DFT results

crystal & symmetry & method & result \\
\hline
Fe3Se4S2 & Pm & r²SCAN+SOC & valence spin splitting 2 meV; conduction spin splitting 0.00 meV \\
Li2TlSb & Fm-3m & r²SCAN+SOC & valence spin splitting 0.00 meV; valence spin splitting coefficient α 0.00 eV Å; conduction spin splitting 0.00 meV; conduction spin splitting coefficient α 0.00 eV Å \\
trigonal Bi$_4$SnS$_7$ & P$\bar{3}$m1 & r²SCAN+SOC & valence spin splitting 0.00 meV; valence spin splitting coefficient α 0.00 eV Å; conduction spin splitting 0.00 meV; conduction spin splitting coefficient α 0.00 eV Å \\
orthorhombic Zr$_2$N$_2$Se & Immm & r²SCAN+SOC & valence spin splitting 0.00 meV; valence spin splitting coefficient α 0.00 eV Å; conduction spin splitting 0.00 meV; conduction spin splitting coefficient α 0.00 eV Å \\
Ba2GaBiO & P21/m & r²SCAN+SOC & valence spin splitting 0.00 meV; valence spin splitting coefficient α 0.00 eV Å; conduction spin splitting 0.00 meV; conduction spin splitting coefficient α 0.00 eV Å \\
monoclinic BiInAl$_2$Se$_6$ & C2/c & r²SCAN+SOC & valence spin splitting 0.00 meV; valence spin splitting coefficient α 0.00 eV Å; conduction spin splitting 0.00 meV; conduction spin splitting coefficient α 0.00 eV Å \\
Ag3AsO4 & C2/c & r²SCAN+SOC & valence spin splitting 0.00 meV; valence spin splitting coefficient α 0.00 eV Å; conduction spin splitting 0.00 meV; conduction spin splitting coefficient α 0.00 eV Å \\
SrCa2ZnO4 & Cmcm & r²SCAN+SOC & valence spin splitting 0.00 meV; valence spin splitting coefficient α 0.00 eV Å; conduction spin splitting 0.00 meV; conduction spin splitting coefficient α 0.00 eV Å \\
monoclinic CaBiGaO$_5$ & C2/c & r²SCAN+SOC & valence spin splitting 0.00 meV; valence spin splitting coefficient α 0.00 eV Å; conduction spin splitting 0.00 meV; conduction spin splitting coefficient α 0.00 eV Å \\
cubic Cs$_4$CaU$_3$O$_{12}$ & Im$\bar{3}$m & r²SCAN+SOC & valence spin splitting 0.00 meV; valence spin splitting coefficient α 0.00 eV Å; conduction spin splitting 0.00 meV; conduction spin splitting coefficient α 0.00 eV Å \\
monoclinic C$_{34}$H$_{18}$O$_2$ & C2 & r²SCAN+SOC & valence spin splitting 0.00 meV; conduction spin splitting 0.00 meV \\
orthorhombic Fr$_2$Ni$_3$Se$_4$ & Fmmm & r²SCAN+SOC & valence spin splitting 0.00 meV; valence spin splitting coefficient α 0.00 eV Å; conduction spin splitting 0.00 meV; conduction spin splitting coefficient α 0.00 eV Å \\
hexagonal KLiCdH$_4$ & P6$_3$ & r²SCAN+SOC & valence spin splitting 41 meV; conduction spin splitting 5 meV \\
antarcticite (CaCl$_2$·6H$_2$O) & - & r²SCAN+SOC & valence spin splitting 0.00 meV; conduction spin splitting 0.00 meV \\
triclinic C$_{11}$H$_9$F$_3$N$_4$O$_2$ & P$\bar{1}$ & r²SCAN+SOC & valence spin splitting 0.00 meV; valence spin splitting coefficient α 0.00 eV Å; conduction spin splitting 0.00 meV; conduction spin splitting coefficient α 0.00 eV Å \\
BaGa2Se4 & Cccm & r²SCAN+SOC & valence spin splitting 0.00 meV; valence spin splitting coefficient α 0.00 eV Å; conduction spin splitting 0.00 meV; conduction spin splitting coefficient α 0.00 eV Å \\